First-principles data

We ran r²SCAN+rVV10 shifted to the HSE06 gap on InBi$_{2}$Tl$_{3}$S$_{6}$ [#12] and found that its calculated energy difference ΔE (absorption onset minus band gap) is 0.31 eV, its direct-transition absorption onset at α = 10 × 10⁴ cm⁻¹ is 2.31 eV, its direct optical absorption coefficient α at λ = 589 nm is 5.3 per μm and its photovoltaic efficiency limit of a 0.5 μm film from direct optical transitions is 22.0 %.

We ran r²SCAN+rVV10 shifted to the HSE06 gap on BiBa$_{2}$TlS$_{5}$ [#36] and found that its calculated energy difference ΔE (absorption onset minus band gap) is 0.56 eV, its direct-transition absorption onset at α = 10 × 10⁴ cm⁻¹ is 2.69 eV, its direct optical absorption coefficient α at λ = 589 nm is 5.0 per μm and its photovoltaic efficiency limit of a 0.5 μm film from direct optical transitions is 17.4 %.

When Mn$_{6}$SiPo$_{4}$ [#139] is calculated with r²SCAN+rVV10, the net magnetization is 0.0 μB/atom.

When BiPd$_{2}$Rh [#123] is calculated with r2SCAN meta-GGA, the bare intraband plasma frequency ħω_p is 2.64 eV, the minimum Drude plasma frequency over polarization directions is 2.54 eV, the lowest bulk plasmon energy is 19.12 eV, the solar-weighted absorptance of an optically thick sample is 37 %, the visible light transmittance of a 10 nm film is 13 % and the bandwidth of hyperbolic dispersion is 0.00 eV.

When ZnBa$_{2}$Se$_{3}$ [#62] is calculated with r²SCAN+rVV10, the net magnetization is 0.0 μB/atom.

When RhCuCsF$_{6}$ [#74] is calculated with r2SCAN meta-GGA, the energy above hull (E$_{hull}$) is 0.0 meV atom⁻¹, the E$_{coh}$ is 3.86 eV/atom and the calculated density is 4.86 g cm⁻³.

When In$_{2}$Sc$_{3}$Lu$_{3}$O [#42] is calculated with r2SCAN meta-GGA, the atomic volume is 22 Å³/atom.

We ran r2SCAN meta-GGA on YMgZn2 [Fm-3m] and found that its stiffness matrix element C$_{11}$ is 105 GPa, its stiffness matrix element C$_{12}$ is 46.2 GPa and its stiffness matrix element C$_{44}$ is 54.1 GPa.